First-principles data

Ni4LiO8 (C2/m) was studied in r2SCAN+U, where its volume of the unit cell (Z = 2) equals 264.7 Å³ and its volume per atom equals 10.18 Å³.
hcp Ag (P63/mmc) was studied in MEAM (force field), where its cell volume (2 atoms) equals 33.80 Å³ and its volume per atom equals 16.90 Å³.
Within DFT (r2SCAN), Zr2Ca3O7 (Cmcm) is found to have a cell volume V (48 atoms) of 655.2 Å³.
Within DFT (r2SCAN), V3Te4 (P6_3/m) is found to have a cell volume (Z = 2) of 328.9 Å³.
RbSeO4F (P-1) was studied in DFT (PBEsol), where its volume of the unit cell (Z = 2) equals 243.5 Å³.
Within vdW-DF-cx, Cd3SSe2 (P31m) is found to have a unit cell volume of 330.9 Å³, a number of formula units Z of 2 and a volume per atom of 27.58 Å³.
HgTa2O6 (P42/mnm) was studied in MACE-MPA-0 (machine-learned potential), where its cell volume (18 atoms) equals 237.3 Å³.
CaPt2AuB (Pmm2) was studied in DFT (r2SCAN), where its cell volume V equals 81.75 Å³ and its number of atoms in the cell equals 5.